Computed values

crystal	symmetry	functional	result
Ga3AlAs4	P3m1	PET-OMat-S (machine-learned potential)	unit cell volume (16 atoms) 379.9 Å³
Rb₂SBr₄	I4/mmm	r2SCAN+SOC	unit cell volume (14 atoms) 529.6 Å³